{"formula": "Sr2AgZn4In3", "sg": "P-4m2", "xc": "r²SCAN", "plasma frequency [eV]": 5.00, "rms Fermi velocity ⟨v_F²⟩^(1/2) [×10⁵ m/s]": 6.83, "ρ_0λ product [×10⁻¹⁶ Ω m²]": 15.1, "smallest principal plasma frequency [eV]": 4.32, "maximum plasma frequency [eV]": 5.31, "resistivity scaling figure of merit ρλ for the best axis [×10⁻¹⁶ Ω m²]": 13.2}
{"formula": "UCo4Sn", "sg": "F-43m", "xc": "r²SCAN", "plasma frequency [eV]": 1.21, "rms Fermi velocity ⟨v_F²⟩^(1/2) [×10⁵ m/s]": 0.80, "ρ_0λ product [×10⁻¹⁶ Ω m²]": 31.2, "transport spin polarisation [%]": -70}
{"formula": "ZrTiN", "sg": "C2/m", "xc": "r²SCAN", "plasma frequency [eV]": 2.98, "rms Fermi velocity ⟨v_F²⟩^(1/2) [×10⁵ m/s]": 2.73, "ρ_0λ product [×10⁻¹⁶ Ω m²]": 16.5, "smallest principal plasma frequency [eV]": 2.39, "maximum plasma frequency [eV]": 3.40, "resistivity scaling figure of merit ρλ for the best axis [×10⁻¹⁶ Ω m²]": 12.9}
{"formula": "MgNiIrSn", "sg": "I-4m2", "xc": "r²SCAN", "plasma frequency [eV]": 5.63, "rms Fermi velocity ⟨v_F²⟩^(1/2) [×10⁵ m/s]": 7.38, "ρ_0λ product [×10⁻¹⁶ Ω m²]": 12.5, "smallest principal plasma frequency [eV]": 4.40, "maximum plasma frequency [eV]": 7.51, "resistivity scaling figure of merit ρλ for the best axis [×10⁻¹⁶ Ω m²]": 7.12}
{"formula": "CaPt2Al", "sg": "Pmmn", "xc": "r²SCAN", "plasma frequency [eV]": 4.73, "rms Fermi velocity ⟨v_F²⟩^(1/2) [×10⁵ m/s]": 7.70, "ρ_0λ product [×10⁻¹⁶ Ω m²]": 17.8, "smallest principal plasma frequency [eV]": 2.40, "maximum plasma frequency [eV]": 5.73, "resistivity scaling figure of merit ρλ for the best axis [×10⁻¹⁶ Ω m²]": 12.2}
{"formula": "Sr2AgSi2", "sg": "C2/m", "xc": "r²SCAN", "plasma frequency [eV]": 2.45, "rms Fermi velocity ⟨v_F²⟩^(1/2) [×10⁵ m/s]": 3.59, "ρ_0λ product [×10⁻¹⁶ Ω m²]": 31.7, "smallest principal plasma frequency [eV]": 1.65, "maximum plasma frequency [eV]": 3.17, "resistivity scaling figure of merit ρλ for the best axis [×10⁻¹⁶ Ω m²]": 22.0}
{"formula": "Y4Mg7Ge6", "sg": "C2/m", "xc": "r²SCAN", "plasma frequency [eV]": 2.15, "rms Fermi velocity ⟨v_F²⟩^(1/2) [×10⁵ m/s]": 3.52, "ρ_0λ product [×10⁻¹⁶ Ω m²]": 41.7, "smallest principal plasma frequency [eV]": 1.51, "maximum plasma frequency [eV]": 2.77, "resistivity scaling figure of merit ρλ for the best axis [×10⁻¹⁶ Ω m²]": 27.4}
{"formula": "Ta5Al3C", "sg": "P63/mcm", "xc": "r²SCAN", "plasma frequency [eV]": 2.89, "rms Fermi velocity ⟨v_F²⟩^(1/2) [×10⁵ m/s]": 4.06, "ρ_0λ product [×10⁻¹⁶ Ω m²]": 26.2, "smallest principal plasma frequency [eV]": 2.39, "maximum plasma frequency [eV]": 3.68, "resistivity scaling figure of merit ρλ for the best axis [×10⁻¹⁶ Ω m²]": 16.9}
{"formula": "Nb3As2", "sg": "P4/m", "xc": "r²SCAN", "plasma frequency [eV]": 2.69, "rms Fermi velocity ⟨v_F²⟩^(1/2) [×10⁵ m/s]": 3.00, "ρ_0λ product [×10⁻¹⁶ Ω m²]": 22.5, "smallest principal plasma frequency [eV]": 2.33, "maximum plasma frequency [eV]": 2.86, "resistivity scaling figure of merit ρλ for the best axis [×10⁻¹⁶ Ω m²]": 21.2}
{"formula": "Ti10Sn3Sb3", "sg": "P-62m", "xc": "r²SCAN", "plasma frequency [eV]": 1.85, "rms Fermi velocity ⟨v_F²⟩^(1/2) [×10⁵ m/s]": 2.26, "ρ_0λ product [×10⁻¹⁶ Ω m²]": 34.8, "smallest principal plasma frequency [eV]": 1.36, "maximum plasma frequency [eV]": 2.56, "resistivity scaling figure of merit ρλ for the best axis [×10⁻¹⁶ Ω m²]": 19.2}
{"formula": "Sc3ZnAl2", "sg": "P4/mmm", "xc": "r²SCAN", "plasma frequency [eV]": 3.39, "rms Fermi velocity ⟨v_F²⟩^(1/2) [×10⁵ m/s]": 4.13, "ρ_0λ product [×10⁻¹⁶ Ω m²]": 19.2, "smallest principal plasma frequency [eV]": 2.80, "maximum plasma frequency [eV]": 3.65, "resistivity scaling figure of merit ρλ for the best axis [×10⁻¹⁶ Ω m²]": 16.6}